Calculated properties

Within vdW-DF-C09, LiAlO₂ (P6₃/mmc) is found to have a unit cell volume of 80.03 Å³ and a number of formula units Z of 2.
CaY₃Au₄Li₄ (Cm) was studied in r2SCAN, where its unit-cell volume (Z = 2) equals 500.6 Å³.